Simulation summary

compound	space group	functional	unit cell volume [Å³]	number of formula units Z
monoclinic WCrB8 (tungsten chromium boride)	C2/m	PBEsol	158.2	2